First-principles data

Formula & Space group & Method & Hole mass (at 17° from the normal to the ac plane) [m_e] & Hole mass (at 17° from a) [m_e] \\
\hline
C12H20AuF6N4Sb & P-1 & r²SCAN+rVV10 & 1.7 & 8.7 \\